Calculated properties

r²SCAN run on LiAlSi2As4 (space group Pna21, No. 33) finished: net magnetic moment = 0.00 μB/formula unit
r²SCAN run on Gd7TiTa8O32 (space group C2, No. 5) (remark: the magnetic order is undecided) finished: net magnetic moment = 6.00 μB per formula unit
r²SCAN+U run on CaLa3Ti4O12 (space group Pm, No. 6) finished: total spin moment = 0.00 μB per formula unit
r²SCAN run on Mn2BiSb (space group P63/mmc, No. 194) finished: total spin moment = 8.07 μB per formula unit